{"formula": "tetragonal BaSbF5", "sg": "P4/nmm", "xc": "r2SCAN+rVV10", "net magnetic moment μ [μB/atom]": 0.0}
{"formula": "hexagonal AgLaO2", "sg": "P63/mmc", "case": "at 300 K", "xc": "r²SCAN", "phonon frequency below which 50% of the heat is carried [cm^-1]": 40, "phonon frequency below which 90% of the heat is carried [cm^-1]": 125}
{"formula": "tetragonal CuPd2Co", "sg": "P4/mmm", "xc": "r²SCAN", "mass density [g/cm^3]": 10.5}
{"formula": "rhombohedral Hf3Sc5N8", "sg": "R-3m", "xc": "r²SCAN", "average on-site IFC (Sc) [N/m]": 220, "average on-site IFC (Hf) [N/m]": 279, "average on-site IFC (N) [N/m]": 209}
{"formula": "rhombohedral Al9Rh8Ti13", "sg": "R3m", "xc": "r²SCAN", "μ0M [T]": 0.010, "spin polarization at EF [%]": 5}
{"formula": "monoclinic Sb3Se4", "sg": "C2/m", "xc": "r2SCAN+rVV10", "unscreened plasma frequency [eV]": 2.67, "rms electron group velocity at EF [×10⁵ m/s]": 5.40, "ρ0 × λ [×10⁻¹⁶ Ω m²]": 39.6, "ħω_p,min [eV]": 1.35, "largest intraband plasma frequency [eV]": 3.28, "ρλ product along the best axis [×10⁻¹⁶ Ω m²]": 27.8}
{"formula": "rutile SnO2", "lab value": "cohesive energy 4.7372 eV per atom (tetragonal, 0 K)", "xc": "the RPA on formation and cohesion (on r2SCAN's orbitals)", "RPA atomization energy per atom [eV atom⁻¹]": 4.68}
{"formula": "melt-quenched amorphous SiSrTiTaOx (Si:Sr:Ti:Ta = 54:31:8:7)", "xc": "a learned potential", "ρ [g/cm^3]": 3.545, "atom density [atoms/nm³]": 67.315, "coordination number averaged over all cations": 5.126}
{"formula": "orthorhombic Ga2CoTeO8", "sg": "Cmmm", "xc": "r2SCAN+U", "computed electronic band gap [eV]": 1.1}
{"formula": "P6/mmm ThNi2(10-11) on Fm-3m Cu(100), fit 2", "xc": "r2SCAN+rVV10", "work of separation per unit area [J/m^2]": 3.25, "shortest distance across the interface [Å]": 2.46, "contact potential difference [eV]": -1.33}
{"formula": "interstitial hydrogen impurity at the interface between Pd(001) and GaAs(001)", "case": "1.56×10¹⁴ per cm²", "xc": "HSE", "remark": "an idealized interface; the same calculation in r2SCAN failed its lab check on Si and Ge", "electron Schottky barrier height [eV]": 0.79, "p-type Schottky barrier height [eV]": 0.56}
{"formula": "monoclinic Ag6Se2S", "sg": "C2/c", "xc": "r²SCAN", "remark": "elastically unstable", "mass density [g/cm^3]": 6.45}
{"formula": "triclinic V2NbO6", "sg": "P1", "xc": "r2SCAN+U", "remark": "without LO-TO splitting", "ω_max(Γ) [cm^-1]": 810}
{"formula": "trigonal ordered TiSe1.2Te0.8", "sg": "P-3m1", "xc": "r²SCAN", "electronic density of states near the Fermi level (within about 0.4 eV) [states/eV per atom]": 0.421}
{"formula": "hexagonal CuKSe", "sg": "P63/mmc", "xc": "HSE", "remark": "doubtful: it includes the strain energy of another functional's geometry", "enthalpy of formation [eV atom⁻¹]": -0.8}
{"formula": "KCeF5", "sg": "Immm", "xc": "r2SCAN shifted to the HSE06 gap", "E_onset (direct absorption, α = 1/μm) [eV]": 5.69, "computed blueshift of the absorption onset from the bandgap [eV]": 0.28, "E_onset (direct absorption, α = 10/μm) [eV]": 5.84, "optical absorption coefficient for vertical transitions at a wavelength of 589 nm [per μm]": 0.00, "ideal solar cell efficiency η (thickness L = 0.5 μm, direct absorption) [%]": 0.0}